Calculations on Pd8Ge2As [Immm, no. 71] with r2SCAN yield a magnitude of CQ(As) of 43.5 MHz and a highest pure quadrupole resonance frequency of arsenic of 24.5 MHz.
Calculations on Sr6Se5 [C2/m] with r2SCAN+rVV10 and r2SCAN yield a band center of the strongest IR absorption of 145 cm-1, an intensity of the strongest infrared line of 448 km/mol, a total infrared intensity of 2279 km/mol and a highest polar LO phonon frequency of 188 cm-1.
With r2SCAN, we obtain for Ba3SrCa2W2O12 [P1, no. 1] a high-frequency dielectric constant of 4.13, an ε0 − ε∞ of 21.1, a n of 2.03, a refractive index anisotropy (Δn) of 0.008, a reflectance R (hν < Eg) of 0.116 and an electronic polarisability of 35.6 Å³ per formula unit.
Calculations on YSc5Zn4 [P4/mmm, no. 123] with r2SCAN yield a plasma frequency of 3.00 eV, a √⟨v_F²⟩ of 2.79 ×10⁵ m/s, a ρλ of 16.4 ×10⁻¹⁶ Ω m², a lowest Drude plasma frequency of 2.24 eV, a largest principal plasma frequency of 3.32 eV and a figure of merit ρλ along the optimal transport axis of 14.1 ×10⁻¹⁶ Ω m².
Calculations on K3Cu2RhF9 [P-3m1, no. 164] with r2SCAN yield a saturation magnetization of 0.058 T and a degree of spin polarisation at the Fermi energy of -100 %.
With r2SCAN, we obtain for a self-localized electron in SrZr4(AsO4)6 [R-3, no. 148] an energy gain of the trapped state over the delocalized state of 1.47 eV, a depth of the level below the bottom of the conduction band of 4.05 eV, a lattice distortion energy of 2.58 eV and a hopping energy barrier E_hop of 1.11 eV.
With r2SCAN, we obtain for Na2PbF4 [Fd-3m, no. 227] a heat of formation of -2.71 eV/atom.
Calculations on C19H16BrP [P21, no. 4] with r2SCAN+rVV10 yield a mean C Bader volume of 10.6 Å^3, a mean H Bader volume of 6.8 Å^3, a mean P Bader volume of 18.6 Å^3 and a mean Br Bader volume of 32.7 Å^3.
Calculations on LiGdO2 [Pnma, no. 62] with r2SCAN yield a conduction-band effective mass along b of 0.86 m₀, an effective mass of electrons along the crystallographic c axis of 1.9 m₀ and a me* along a of 9.9 m₀.
Calculations on Rb3AuH4 [Pmmn, no. 59] with r2SCAN yield a calculated lowest direct energy gap with spin–orbit effects of 2.35 eV.
With r2SCAN, we obtain for InTi4N3 [P63/mmc] a bulk modulus of 203 GPa.
Calculations on In2GaN2As [P3m1, no. 156] (+4.5% shear strain between [1-100] and [11-20]) with rev-vdW-DF2 yield a D(E) averaged from about 0.2 eV below to about 0.2 eV above EF of 0.106 states/eV per atom, a strain-induced change in total energy of 5.456 meV per atom and a shearing stress of 1.991 GPa.